First-principles data

Calculations on RbSn3Sb3 [Pnma] (temperature: 300) with Boltzmann equation in PET-MAD, on a structure that the potential relaxed and DFT didn't yield a κC/(κP + κC) at room temperature (phonon BTE, ML potential) of 7.81 %, a fractional four-phonon scattering rate Γ4/Γ_tot of heat-carrying phonons at room temperature from the Boltzmann transport equation (BTE) using an ML interatomic potential of 13.7 %, a Λ at κ_cum/κL = 0.5 (MLP-based phonon BTE, 300 K) of 14.5 nm, a κL along a at room temperature (MLIP, BTE) of 0.49 W/(m K), a MLIP-BTE κl ∥ b at room temperature of 1.79 W/(m K) and a c-axis lattice thermal conductivity at room temperature from the Boltzmann transport equation with a machine-learned potential of 0.33 W/(m K).

Calculations on Ge2 Sc3 [P4/mbm, No. 127] with r2SCAN yield an average net Bader charge per Sc atom of 1.27 e and an average net Bader charge per Ge atom of -1.91 e.